Calculated properties

r2SCAN predicts that CaSn2Ge [P4/mmm] has a field gradient Vzz (Ca) of 0.23 ×10²¹ V/m², a field gradient's asymmetry (Ca) of 0.00, a quadrupole coupling size (Ca) of 0.225 MHz, a highest NQR line (Ca) of 0.048 MHz, a field gradient Vzz (Sn) of 12.9 ×10²¹ V/m² and a field gradient's asymmetry (Sn) of 0.26.